DFT results

Q: What does r2SCAN meta-GGA give for HoFe2Si2 in I4/mmm, #139?
A: The bulk modulus is 134 GPa.

Task: estimate the r2SCAN meta-GGA result for Zr5GeSb3 in P63/mcm.
Answer: bulk modulus 121 GPa

Task: estimate the WC result for hexagonal GeO2.
Answer: bulk modulus 42 GPa
Experimentally, it has a bulk modulus of 34.3 GPa (quartz structure, isothermal, EXAFS compression).

Q: What does r2SCAN meta-GGA give for Ca2Ag3Sn2 in C2/m, #12?
A: The bulk modulus is 56 GPa.

Q: What does PET-OMat-S (machine-learned potential) give for Cd2Pb2P3Sb in C2?
A: The bulk modulus is 42 GPa.

Task: estimate the N12 result for CsK2Br3 in P-3m1, #164.
Answer: bulk modulus 12 GPa

Task: estimate the PET-MAD-S 1.6 (machine-learned potential) result for Mg3Pd4Al in I4/mmm, #139.
Answer: bulk modulus 103 GPa

Q: What does r2SCAN meta-GGA give for Y4As3Se in I4/mmm, #139?
A: The bulk modulus is 83 GPa.

Q: What does PET-OMAD-S (machine-learned potential) give for LiAgAl2Se3Te in P1, #1?
A: The bulk modulus is 44 GPa.

Task: estimate the r2SCAN meta-GGA result for YFe4P2 in P42/mnm, #136.
Answer: bulk modulus 143 GPa

Q: What does r2SCAN meta-GGA give for Ca5Ga2N4 in Cmce, #64?
A: The bulk modulus is 75 GPa.

Q: What does PET-OMAD-S (machine-learned potential) give for Cd6Hg2Se5Te3 in P3m1, #156?
A: The bulk modulus is 46 GPa.

Q: What does r2SCAN+rVV10 give for Au6Sn7Si3P12 in Cmm2, #35?
A: The bulk modulus is 85 GPa.

Q: What does r2SCAN meta-GGA give for CoSbSe in Pca21, #29?
A: The bulk modulus is 111 GPa.

Q: What does r2SCAN meta-GGA give for Sr4AlRuO8 in Cmmm, #65?
A: The bulk modulus is 134 GPa.

Q: What does r2SCAN meta-GGA give for ScCu2P2 in P-3m1, #164?
A: The bulk modulus is 119 GPa.